crystal	symmetry	system	theory	onset of the high-absorption region (α ≥ 10/μm) [eV]	589 nm reflectivity [%]	refractive index n (λ = 589 nm)	extinction coefficient k at 589 nm	refractive index n (λ = 193 nm)	extinction coefficient k at 193 nm
monoclinic Ga4Al2N5P	Cm	under 4 GPa pressure	HSE06	4.284	17.54	2.442	0.005	3.016	1.134
monoclinic InGaAl4As4P2	Cm	same cell size and shape as InGaAl4Sb4P2	B3PW91	2.666	30.27	3.425	0.259	1.615	2.646
tetragonal NaLiRaSnSe4	I-4	under biaxial strain of -0.8% in the (001) plane	r²SCAN	2.962	19.08	2.551	0.000	1.978	1.685